First-principles data

We ran DFT-r2SCAN on SrCrN2 [P2_1/c] and found that its average volume per atom is 14.8 Å³ per atom.

When C28H22N4O2 [P-1] is calculated with r²SCAN+rVV10, the nitrogen 2p occupation number per atom is 3.4 and the VBM-referenced center of mass of the occupied N 2p partial DOS is -5.22 eV.

When tetragonal Pt3Ge(101) with a cubic Na(110) overlayer is calculated with r²SCAN+rVV10, the W_sep is 1.78 J m-2, the shortest nearest-neighbor distance across the interface is 2.72 angstrom and the Φ(Na) − Φ(Pt3Ge) is -2.49 eV.

We ran DFT-r2SCAN on a substitutionally disordered alloy of La0.75Mg0.25CoGe [P4/nmm] and found that its average sphere-integrated spin moment magnitude per Co atom is 1.29 Bohr magnetons.

We ran DFT-r2SCAN on SrAgGa [Pnma] and found that its interband imaginary permittivity ε″ at 3 eV is 6.5 and its interband imaginary permittivity ε″ at 5 eV is 4.0.

We ran DFT-r2SCAN on Ba2Ge [Pnma] and found that its theoretical density is 4.86 g/cc, its ΔE vs. competing phases is 37 meV atom⁻¹, its cohesive energy Ec is 3.25 eV per atom and its density of states at the Fermi level is 0.01 per eV per atom.

Measurements on PbCu6O2(SeO3)2Cl5 (C2/m) find a density of 4.606 g/cm³ (allochalcoselite, monoclinic, calculated from X-ray cell). When PbCu6O2(SeO3)2Cl5 [C2/m] is calculated with r²SCAN+U+rVV10, the hull distance is 13 meV atom⁻¹, the theoretical density is 4.70 g/cc and the formation energy with SOC is -0.891 eV per atom.

When Ba2Pd2Ge [Fdd2] is calculated with DFT-r2SCAN, the bulk modulus K is 48 GPa.